With r²SCAN+rVV10, we obtain for K2Cd(SeO4)2·2H2O in P-1 a calculated Eg of 3.97 eV.